According to r²SCAN+U, K2PuF6 [Immm] has a cell volume (Z = 2) of 303.1 Å³.